Calculations on BiGaSe₂ [R-3m, #166] with DFT-PBEsol yield a unit-cell volume (hexagonal axes, Z = 3) of 300.3 Å³. Calculations on Ga₂InSb₃ [P6₃mc, #186] with N12 yield a unit-cell volume (12 atoms) of 368.2 Å³. With DFT (LDA), we obtain for GaIn₅As₂P₂Sb₂ [C2, #5] a unit-cell volume of 662.1 Å³, a number of formula units Z of 2 and a volume per atom of 27.59 Å³. Calculations on triclinic NbS₃ with r2SCAN+rVV10 yield a unit-cell volume of 307.4 Å³ and a number of formula units Z of 4. Calculations on Ca₃Li₄Si₂N₆ [C2/m, #12] with DFT-r2SCAN yield a unit-cell volume (30 atoms) of 335.1 Å³. Calculations on In₂Li [F-43m, #216] with DFT-r2SCAN yield a unit-cell volume of 300.5 Å³, a number of formula units Z of 4 and a volume per atom of 25.04 Å³. With r2SCAN+rVV10, we obtain for RaPbBr4 [P4/mmm] a unit-cell volume (Z = 1) of 217.7 Å³. Calculations on Ca2GaPb [Amm2] with rev-vdW-DF2 yield a unit-cell volume of 235.0 Å³ and a number of atoms in the cell of 8. Calculations on Ca₄N₂HBr [R-3m, #166] with DFT-r2SCAN yield a unit-cell volume (hexagonal axes) of 435.4 Å³ and a number of atoms in the cell of 24. With r2SCANh, we obtain for Hf₃Ge₂ [P4/mbm, #127] a unit-cell volume of 187.3 Å³, a number of atoms in the cell of 10 and a volume per atom of 18.73 Å³. Calculations on YLaO₃ [P-6m2, #187] with PBE0 yield a unit-cell volume (5 atoms) of 102.4 Å³. With DFT-r2SCAN, we obtain for La3PtAu2 [Immm] a unit-cell volume of 349.2 Å³ and a number of formula units Z of 2. Calculations on KPBr₄ [P2₁/c, #14] with r2SCAN+rVV10 yield a unit-cell volume of 790.3 Å³ and a number of formula units Z of 4. With r2SCAN+rVV10, we obtain for Zr₂ScCsN₄ [P6₃/mmc, #194] a unit-cell volume (16 atoms) of 230.4 Å³. With r2SCAN+rVV10, we obtain for TiTa2O7 [P21/c] a unit-cell volume (Z = 4) of 458.0 Å³ and a volume per atom of 11.45 Å³. With DFT-PBEsol, we obtain for GaAlIn₃Sb₅ [Cm, #8] a unit-cell volume (20 atoms) of 643.8 Å³. Calculations on NaCa3Ta2O9 [P-3m1] with DFT-r2SCAN yield a unit-cell volume of 196.6 Å³ and a number of atoms in the cell of 15. Calculations on Cr4GaB4 [P-4m2] with DFT-r2SCAN yield a unit-cell volume (Z = 2) of 160.6 Å³. With r2SCAN0, we obtain for Mg₄CdS₂Se₃ [Imm2, #44] a unit-cell volume of 501.2 Å³ and a number of formula units Z of 2. With DFT-r2SCAN, we obtain for NbSr₃N₃ [Cmcm, #63] a unit-cell volume (28 atoms) of 562.8 Å³. With DFT-PBEsol, we obtain for MnP-type PdGe [Pnma] a unit-cell volume of 126.6 Å³ and a number of atoms in the cell of 8. With r2SCAN+U+rVV10, we obtain for Mg2Mn2AsBr5 [P-3m1] a unit-cell volume (20 atoms) of 504.4 Å³. Calculations on BaLaRu2O6 [P4/mmm] with DFT-PBEsol (remark: doubtful) yield a unit-cell volume (Z = 1) of 123.4 Å³. With DFT-PBE, we obtain for Ni₃RuSi₈ [Cmmm, #65] a unit-cell volume (Z = 2) of 332.1 Å³.